| compound | space group | system | functional | result | measured |
|---|---|---|---|---|---|
| CrV3Zr2 | R-3m | Ta_V center, sublattice concentration 1/12 | PBEsol | mean density of states in a window of roughly ±0.4 eV centred on E_F 1.443 states/eV per atom | - |
| Zr3Mn3GaSn4 | P63/mmc | - | r²SCAN | elastic shear modulus 66 GPa; Young's modulus 162 GPa | - |
| Gd2O7Zr2 | Fd-3m | - | r²SCAN | convex hull distance ΔE_hull 19 meV/atom; cohesive energy 7.32 eV/atom; D_calc 6.85 g/cm3 | - |
| Nb | Fd-3m | - | SevenNet-l3i5 (machine-learned potential) | bulk modulus B_0 190 GPa | Nb (bcc, Im-3m): bulk modulus = 170.3 GPa |
| Bi2INdO4 | P4/mmm | Sn_Bi center | r2SCAN with HSE06 band edges | ZPL energy for hole capture by the -1 charge state 1.28 eV; E_rel (h⁺ capture at q = -1) 0.69 eV; ⟨ħω⟩ (h⁺ capture, initial q = -1) 40 meV; HR factor S, lower limit (h⁺ capture, charge state -1) 17.3; classical barrier height E_b for nonradiative h⁺ capture at q = -1 0.12 eV; vertical emission energy for radiative hole capture by the -1 state 0.58 eV | - |
| CaAg3Ga2 | Cmmm | +1% biaxial strain in the (001) plane | HISS | V/N 20.2 Å³ per atom | - |
| Sc4NbN5 | Immm | - | r²SCAN | V/N 11.1 Å³ per atom | - |
| As3Cd2PSi2 | C2 | - | r²SCAN | highest polar longitudinal optical phonon frequency 467 cm⁻¹ | - |